{"formula": "Ag2TeS3", "sg": "Cc, no. 9", "case": "Ag-on-Te antisite, at the chemical potential limit most favorable to the defect", "xc": "r²SCAN with HSE06 band edges", "formation energy with Fermi level at valence band top (charge 0) [eV]": 1.56, "formation energy with Fermi level at valence band top (charge -1) [eV]": 2.69, "formation energy with Fermi level at valence band top (charge -2) [eV]": 4.04}
{"formula": "Cu4KAsS4", "sg": "P21, no. 4", "case": "Cu-site vacancy, Wyckoff position 2a at (0.13, 0.49, 0.39), chemical potentials most favourable to the defect", "xc": "r²SCAN with HSE06 band edges", "formation energy with Fermi level at valence band top (charge 0) [eV]": 1.02, "formation energy with Fermi level at valence band top (charge -1) [eV]": 1.15}
{"formula": "β-Al2Ca3N4", "case": "H at an interstitial site, at the chemical potential limit most favorable to the defect", "xc": "r²SCAN with HSE06 band edges", "remark": "further charges may be stable", "formation energy with Fermi level at valence band top (charge +1) [eV]": -0.81, "formation energy with Fermi level at valence band top (charge -1) [eV]": 3.64}
{"formula": "ZnCd2Te3", "sg": "Cc, no. 9", "case": "Cd-on-Zn antisite, at the chemical potential limit most favorable to the defect", "xc": "r²SCAN+rVV10 with HSE06 band edges", "formation energy with Fermi level at valence band top (charge 0) [eV]": 0.04}
{"formula": "In3AgP2Se2", "sg": "P-4m2, no. 115", "case": "N on the Se site, at the chemical potential limit most favorable to the defect", "xc": "r²SCAN+rVV10 with HSE06 band edges", "formation energy with Fermi level at valence band top (charge +1) [eV]": 3.71, "formation energy with Fermi level at valence band top (charge 0) [eV]": 3.08, "formation energy with Fermi level at valence band top (charge -1) [eV]": 3.73}
{"formula": "PdSe2O5", "sg": "C2/c, no. 15", "case": "F on the O site, at (0.13, 0.23, 0.13), Wyckoff 8f, μ_i from equilibrium with the crystal's decomposition phases", "xc": "r²SCAN+rVV10 with HSE06 band edges", "formation energy with Fermi level at valence band top (charge +1) [eV]": -0.23, "formation energy with Fermi level at valence band top (charge 0) [eV]": 1.41, "formation energy with Fermi level at valence band top (charge -1) [eV]": 3.45}
{"formula": "In2TeSe2", "sg": "I41md", "case": "N on Te's site, in the growth that favours it most", "xc": "r²SCAN+rVV10 with HSE06 band edges", "formation energy with Fermi level at valence band top (charge 0) [eV]": 4.09, "formation energy with Fermi level at valence band top (charge -1) [eV]": 5.38}
{"formula": "CsHoZnTe3", "sg": "Cmcm", "case": "Zr on Ho's site, in the growth that favours it most", "xc": "r²SCAN+rVV10 with HSE06 band edges", "formation energy with Fermi level at valence band top (charge +1) [eV]": -0.77, "formation energy with Fermi level at valence band top (charge 0) [eV]": 0.40, "formation energy with Fermi level at valence band top (charge -1) [eV]": 2.27}
{"formula": "rock salt lithium hydride", "case": "interstitial H, at the chemical potential limit most favorable to the defect", "xc": "r²SCAN with HSE06 band edges", "formation energy with Fermi level at valence band top (charge +1) [eV]": -0.20, "formation energy with Fermi level at valence band top (charge -1) [eV]": 5.37}
{"formula": "Mg5(BO3)3F", "sg": "Pnma", "case": "Si on B's site, site 8d at 0.07 0.58 0.04, in the growth that favours it most", "xc": "r²SCAN with HSE06 band edges", "formation energy with Fermi level at valence band top (charge +1) [eV]": -2.90, "formation energy with Fermi level at valence band top (charge 0) [eV]": 2.91, "formation energy with Fermi level at valence band top (charge -1) [eV]": 7.71}
{"formula": "ZnMgSrF6", "sg": "P-31c, no. 163", "case": "Sr-site vacancy, at the chemical potential limit most favorable to the defect", "xc": "r²SCAN with HSE06 band edges", "remark": "further charges may be stable", "formation energy with Fermi level at valence band top (charge -1) [eV]": 4.87, "formation energy with Fermi level at valence band top (charge -2) [eV]": 7.87}
{"formula": "cubic Hf3N4", "sg": "I-43d", "case": "interstitial Hf, in equilibrium with the phases into which the crystal would decompose", "xc": "r²SCAN with HSE06 band edges", "remark": "further charges may be stable", "formation energy with Fermi level at valence band top (charge +4) [eV]": 10.60, "formation energy with Fermi level at valence band top (charge +3) [eV]": 11.80, "formation energy with Fermi level at valence band top (charge +2) [eV]": 12.37, "formation energy with Fermi level at valence band top (charge +1) [eV]": 14.17, "formation energy with Fermi level at valence band top (charge 0) [eV]": 16.07, "formation energy with Fermi level at valence band top (charge -1) [eV]": 17.89}
{"formula": "Rb2Cd(SeO3)2", "sg": "R-3m", "case": "Rb vacancy, in the growth that favours it most", "xc": "r²SCAN with HSE06 band edges", "remark": "further charges may be stable", "formation energy with Fermi level at valence band top (charge -1) [eV]": 2.35}
{"formula": "ferroelectric orthorhombic zirconia", "case": "Fe at an interstitial site, at the chemical potential limit most favorable to the defect", "xc": "r²SCAN with HSE06 band edges", "remark": "further charges may be stable", "formation energy with Fermi level at valence band top (charge -2) [eV]": 14.02}
{"formula": "Al3GaO6", "sg": "R-3, no. 148", "case": "Cl on the O site, at (0.0, 0.31, 0.13), Wyckoff 18f, defect E_form minimized over allowed chemical potentials", "xc": "r²SCAN with HSE06 band edges", "formation energy with Fermi level at valence band top (charge +1) [eV]": 0.11, "formation energy with Fermi level at valence band top (charge 0) [eV]": 5.95, "formation energy with Fermi level at valence band top (charge -1) [eV]": 12.47}
{"formula": "AlMgLa3S7", "sg": "P63, no. 173", "case": "vanadium on the Mg site, at the chemical potential limit most favorable to the defect", "xc": "r²SCAN with HSE06 band edges", "remark": "further charges may be stable", "formation energy with Fermi level at valence band top (charge +3) [eV]": -1.70, "formation energy with Fermi level at valence band top (charge +2) [eV]": -1.70, "formation energy with Fermi level at valence band top (charge +1) [eV]": -1.23, "formation energy with Fermi level at valence band top (charge 0) [eV]": 0.11, "formation energy with Fermi level at valence band top (charge -1) [eV]": 3.73}